Calculated properties

[r2SCAN+rVV10] In8SbAs7 [F-43m], neutral arsenic-site vacancy, 24g site at (0.5, 0.25, 0.25), under As-rich conditions: formation energy before relaxation = 3.31 eV
[r2SCAN] Nb2SnC MAX phase [P63/mmc], neutral Sn vacancy, Sn-rich: formation energy before relaxation = 1.57 eV, ΔM_tot = 0.0 μB
[r2SCAN] Ba3CaIr2O9 [C2/c], neutral oxygen-site vacancy, at (0.23, 0.26, 0.25), Wyckoff 8f, μ_O at the O-rich limit: formation energy before relaxation = 3.54 eV, ΔM_tot = 3 μB
[r2SCAN] Zr5AlPb2 [I4/mcm], neutral Al vacancy, Al-rich: formation energy before relaxation = 3.74 eV, ΔM_tot = 3.5 μB
[r2SCAN+U] CaCu3Co4O12 [Im-3], neutral oxygen-site vacancy, O-rich growth conditions: formation energy before relaxation = 2.51 eV
[r2SCAN] MgCu4Sn [F-43m], neutral Cu vacancy, Cu-rich: formation energy before relaxation = 1.22 eV, ΔM_tot = 0.0 μB
[r2SCAN] Nd2BiO2 [I4/mmm], neutral oxygen-site vacancy, O-rich growth conditions: formation energy before relaxation = 6.33 eV
[r2SCAN] Cu2GaAlO4 [P-3m1], neutral O vacancy, site 2d at 1/3 2/3 0.09, O-rich: formation energy before relaxation = 5.33 eV, ΔM_tot = 0.0 μB
[r2SCAN] Pd5Ga3 [Pbam], neutral gallium-site vacancy, 4h site at (0.15, 0.85, 0.5), Ga-rich conditions: formation energy before relaxation = 1.63 eV, ΔM_tot = 0.0 μB
[r2SCAN+rVV10] Sc2GeTe4 [C2/m], neutral Ge vacancy, Ge-rich: formation energy before relaxation = 0.35 eV, ΔM_tot = 0.0 μB
[r2SCAN+rVV10] VTe2 [C2/m], neutral tellurium-site vacancy, Te-rich growth conditions: formation energy before relaxation = 2.21 eV
[r2SCAN] Sn3Ge [P-4m2], neutral Ge vacancy, Ge-rich: formation energy before relaxation = 2.29 eV
[r2SCAN] D022 VPd3 [I4/mmm], neutral V vacancy, V-rich: formation energy before relaxation = 2.48 eV, ΔM_tot = 1.6 μB
[r2SCAN] LiEr3Hg2 [Cmmm], neutral mercury-site vacancy, Hg-rich growth conditions: formation energy before relaxation = 2.26 eV
[r2SCAN] Zr4Zn2N [Fd-3m], neutral Zn vacancy, Zn-rich: formation energy before relaxation = 1.97 eV, ΔM_tot = 0.0 μB
[r2SCAN] Y5TiN6 [C2/m], neutral yttrium-site vacancy, 4g site at (0, 0.34, 0), under Y-rich conditions: formation energy before relaxation = 6.58 eV, ΔM_tot = 0.0 μB